HISS gives Ba2UMnS6 in Fm-3m (remark: another spin order may be lower) a total spin moment of 5.0 μB/formula unit. r²SCAN predicts that NiRuRh2 in P4/mmm has a total spin moment of 1.17 μB/formula unit. rev-vdW-DF2 predicts that CsAuSe in Cmcm has a total spin moment of 0.00 μB/formula unit. r²SCAN gives NbNi4Ir in F-43m a total spin moment of 1.73 μB/formula unit. r2SCAN-L gives Cr3IrN in Pm-3m a total spin moment of 1.33 μB/formula unit. r²SCAN predicts that TaCd8Zn7Si16P32 in I-4 (remark: the magnetic order is undecided) has a total spin moment of 1.00 μB/formula unit. r²SCAN gives MgHf4Co5 in P4/mmm a total spin moment of 0.00 μB/formula unit. r2SCAN+rVV10 gives Tl4PbTe3 in R-3m a total spin moment of 0.00 μB/formula unit. r²SCAN predicts that MnCo in P4/nmm has a total spin moment of 0.00 μB/formula unit. HSE06 predicts that TlBiO3 in R3c has a total spin moment of 0.00 μB/formula unit. SCAN predicts that TaPdNi2Ge2 in P4mm (remark: another spin order may be lower) has a total spin moment of 0.65 μB/formula unit. LDA predicts that α-Pt2Si has a total spin moment of 0.00 μB/formula unit.